Computed values

At the DFT (PBE) level, TiNbAlC (space group No. 186) shows a unit cell volume of 114.2 Å³ and a number of formula units Z of 2.
According to r2SCAN meta-GGA, LiMgAu (space group F-43m) has a unit cell volume of 246.2 Å³ and a number of formula units Z of 4.
At the PET-OMAD-S (machine-learned potential) level, In4AlPAs4 (space group Imm2) shows a unit cell volume (20 atoms) of 529.0 Å³.
At the PET-OMat-S (machine-learned potential) level, ordered Hf1.5Ti1.5Fe2Ni (space group No. 139) shows a unit cell volume (24 atoms) of 346.1 Å³.
According to PBE+D3(BJ), Ba (space group No. 229) has a unit cell volume of 123.6 Å³ and a number of atoms in the cell of 2.
According to HSE06 hybrid DFT, RbScSnO4 (space group No. 6) has a unit cell volume of 116.8 Å³ and a number of formula units Z of 1.
According to revPBE, Mn2Mo3O8 (space group No. 186) has a unit cell volume of 307.8 Å³, a number of atoms in the cell of 26 and a volume per atom of 11.84 Å³.
According to DFT (PBEsol), BaGe2As2 (space group P42mc) has a unit cell volume (20 atoms) of 527.5 Å³.
According to PET-OMat-S (machine-learned potential), LaAlO3 (space group No. 74) has a unit cell volume of 222.8 Å³ and a number of formula units Z of 4.
According to PET-OMAD-S (machine-learned potential), ordered K0.5Na0.5Au (space group No. 123) has a unit cell volume (4 atoms) of 100.1 Å³ and a volume per atom of 25.03 Å³.
According to r2SCAN meta-GGA, Ca2PdTiO6 (space group R3) has a unit cell volume (hexagonal axes) of 370.5 Å³ and a number of formula units Z of 3.
According to DFT (PBEsol), AlSiCN (space group P3m1) has a unit cell volume (Z = 1) of 41.68 Å³.
According to rVV10, C18H10Cl2 (space group No. 2) has a unit cell volume of 616.6 Å³ and a number of atoms in the cell of 60.
At the DFT (PBEsol) level, Ca2TiMnBi4 (space group P-4m2) (remark: doubtful) shows a unit cell volume of 211.0 Å³ and a number of atoms in the cell of 8.
At the BLYP level, WTe2 (space group Pmn21) (remark: it relaxed far from the starting structure) shows a unit cell volume (12 atoms) of 673.1 Å³.
According to r2SCAN meta-GGA, CoIrGa2 (space group No. 123) has a unit cell volume (4 atoms) of 52.28 Å³.
According to r²SCANh, ordered Be2GaGe1.5Si0.5N5 (space group No. 5) has a unit cell volume of 376.0 Å³, a number of atoms in the cell of 40 and a volume per atom of 9.400 Å³.
According to r²SCAN+rVV10, NdUH2Br4 (space group No. 187) has a unit cell volume (Z = 1) of 191.8 Å³ and a volume per atom of 23.97 Å³.
According to SG4, TiPd2O6 (space group P-31m) has a unit cell volume of 92.23 Å³ and a number of formula units Z of 1.
According to r²SCAN+rVV10, CdZn4Te4Se (space group Imm2) has a unit cell volume (20 atoms) of 562.0 Å³.
According to PET-OMat-S (machine-learned potential), Al4N3As (space group No. 8) has a unit cell volume of 212.4 Å³, a number of formula units Z of 2 and a volume per atom of 13.27 Å³.
According to r2SCAN meta-GGA, Fe6Co5Si (space group No. 44) has a unit cell volume (24 atoms) of 270.2 Å³.
At the PET-OMAD-S (machine-learned potential) level, α-TeO2 shows a unit cell volume (12 atoms) of 174.0 Å³.
According to DFT (PBE), C7Si5 (space group No. 8) has a unit cell volume (24 atoms) of 236.3 Å³ and a volume per atom of 9.844 Å³.